formula & space group & theory & result \\
\hline
Cd5ZnSeS3Te2 & Cm & GGA-PBEsol & unit cell volume (24 atoms) 652.9 Å³ \\
Y4NiCu3Si4 & P-6m2 & GGA-PBEsol & unit-cell volume 215.0 Å³; number of atoms in the cell 12; volume per atom 17.92 Å³ \\
wurtzite SiGe & P6$_{3}$mc, #186 & r²SCAN & unit cell volume 85.20 Å³; number of atoms in the cell 4 \\
fcc iron & - & SevenNet-l3i5 (machine-learned potential) & unit cell volume 42.64 Å³; number of atoms in the cell 4 \\